Calculated properties

Crystal, Symmetry, Functional, Result
orthorhombic Ir2 V1 Zn2, "Cmmm, No. 65", r2SCAN meta-GGA, "electrons per atom (filled shells, V 3d) 3.8; band centre from the Fermi level (filled shells, V 3d) -2.61 eV; electrons per atom (filled shells, Ir 5d) 8.1; band centre from the Fermi level (filled shells, Ir 5d) -3.20 eV; electrons per atom (filled shells, Zn 3d) 10; band centre from the Fermi level (filled shells, Zn 3d) -7.31 eV"
interface between Ta (110) and Ta₂B (101) (CuAl2 type), -, r2SCAN+rVV10, work of separation 4.61 J/m²; work of adhesion (at most twice the metal's surface energy) 4.61 J/m²; contact angle 52 degrees; spacing 2.08 Å